Cr₃VAl₄ (P4/mmm) | DFT-PBEsol | volume 13.6 Å³/atom
ThRu₃B₂ (P6/mmm) | DFT-r2SCAN | plasma frequency 4.32 eV | rms Fermi velocity 3.80 ×10⁵ m/s | resistivity times mean free path 11.8 ×10⁻¹⁶ Ω m² | lowest plasma frequency 3.67 eV | highest plasma frequency 5.39 eV | resistivity times mean free path along best axis 8.19 ×10⁻¹⁶ Ω m²
BaSr₂CaTe₄ (P2/m), -0.5% biaxial strain parallel to (100) | r²SCAN+SOC | energy relative to the unstrained cell 0.350 meV/atom | mean in-plane stress, positive in tension -0.296 GPa
Mn₄Ta₂O₉ (P3̄c1), neutral Mn vacancy defect, Wyckoff position 4d (1/3, 2/3, 0.3), Mn-rich conditions | r²SCAN+U | change of net moment 3 μB
SnO (P4/nmm), N migration by the vacancy mechanism, tetragonal, on O's site, paired with a vacancy of O, charge +1 | DFT-r2SCAN | migration barrier (within the (0 0 1) plane) 1.16 eV | top of the highest hop in which the guest moves 1.16 eV
Sr₂MnInS₅ (Cmc2₁) | DFT-HSE06 | calculated band gap 0.51 eV
LaHg₂ (P6/mmm) | DFT-r2SCAN | net spin moment (with spin-orbit coupling) 0.23 μB per formula unit
Rb₃LaAc₂S₆ (C2/m) | r²SCAN+rVV10 | calculated least direct gap 3.15 eV | calculated band gap with spin-orbit coupling 3.01 eV
TiSn₂ (Fddd) | DFT-r2SCAN | lattice constant a 5.713 Å | lattice constant b 9.759 Å | lattice constant c 19.28 Å | density 7.050 g/cm³ | mean distance to the nearest neighbour 2.856 Å | shortest distance between two atoms 2.830 Å
TaWCr₂ (Fm3̄m), (110) surface, 6.4-Å-thick slab | rev-vdW-DF2 (remark: doubtful: it includes the strain energy of another functional's geometry) | surface energy 3.45 J/m2
C₆H₁₆I₄N₂Pb (P2₁/c) | r²SCAN+rVV10 (remark: has imaginary modes; without LO-TO splitting) | highest zone-center phonon frequency 3255 cm-1
Bi(TeO3)I (Pnma) | r²SCAN+D4 | bulk modulus 27 GPa
Ag₂B₂SSe₃ (P1), ordering with P1 symmetry, 42% of pairs unlike | DFT-PBEsol | volume 17.7 Å³/atom
Ca₂Ni₃PtSb₄ (P4̄m2) | DFT-HSE06 | calculated band gap 0.00 eV
Rb₃GdSb₂O₆ (P3̄m1) | DFT-r2SCAN | energy above hull 0.0 meV/atom | cohesive energy 4.50 eV/atom | density 5.08 g/cm³ | formation energy with spin-orbit coupling -2.127 eV/atom
NiRhTeO₆ (P4₂nm) | r²SCAN+U | shear modulus 96.0 GPa | Young's modulus 250 GPa | Poisson ratio 0.30 | density 6.65 g/cm³ | hydrostatic bulk modulus 210 GPa | universal anisotropy index 1.6
Mn₄ZnC₂As (P6̄m2) | DFT-r2SCAN | largest spin moment within a sphere 2.32 μB | best other order less best altermagnet -25 meV per magnetic atom
Cu₃Au(111) contact to 1L-MoTe₂ | r²SCAN+rVV10 with HSE06 band edges (remark: this method failed a lab check: a barrier's change between two contacts, against spectra) | electron barrier 0.542 eV | hole barrier 0.834 eV
Y₁₂Fe₅Pb (Immm), double counting: fixed, bands: r2scan, kelvin: 300 | r²SCAN+DMFT at 300 K with a fixed double counting | magnetic ions' share of the states at the poorer edge of the gap by DMFT, taken as 0 if there is no gap or a wide band sets it 0.00 %
Al₅Sb₃Se₃ (Pmm2) | r²SCAN+rVV10 shifted to the HSE06 gap | refractive index at 589 nm (along a) 3.03 | refractive index at 589 nm (along b) 3.04 | refractive index at 589 nm (along c) 3.09
La2Pt4Ga3As (P-4m2) | DFT-r2SCAN | density 11.4 g/cm³
B2 HfRu (Pm-3m), (110) surface | the study of adsorption in HSE06+D4 (starting from r²SCAN's structures) | adsorption energy of CO by HSE06+D4 -2.589 eV
C2/m TaSb2(20-1) on Fm-3m Au(100), fit 2 | r²SCAN+rVV10 | work of separation 1.81 J/m² | shortest distance across 2.60 Å | contact potential -0.167 eV
TlRu₂(P₂O₇)₂ (P1̄) | DFT-HSE06 | calculated least direct gap 1.05 eV
Ti3Zn3O (Fd-3m) | DFT-r2SCAN | quadrupole coupling size (O) 0.032 MHz | highest NQR line (O) 0.010 MHz
Ca₂LaCo₄Ga₂ (C2/m) | r²SCAN with spin–orbit coupling | spin magnetisation 0.32 T
hexagonal Ni₃In | DFT-r2SCAN (remark: without LO-TO splitting) | highest zone-center phonon frequency 267 cm-1
Sr₂CdP₂ (P3m1) | DFT-r2SCAN (remark: without LO-TO splitting) | highest zone-center phonon frequency 236 cm-1
Sm₃YPt₄O₁₄ (R3̄m) | r²SCAN+rVV10 | volume 12.3 Å³/atom
HfZrO4 (Pc), Al on Hf's site next to C on O's site, an ordered alloy | DFT-HSE06 | net spin moment (charge +3) 0 μB | net spin moment (charge 0) 1 μB | net spin moment (charge -3) 0 μB
CrSnSe4 (C2/m) | r²SCAN+rVV10 | sizes of spin moments (with spin-orbit coupling, Cr) 2.77 μB | sizes of spin moments (with spin-orbit coupling, Se) 0.13 μB
cubic Li(110)/tetragonal Pd₄Se(100) junction, lattice match 3 | r²SCAN+rVV10 | shortest distance across 2.35 Å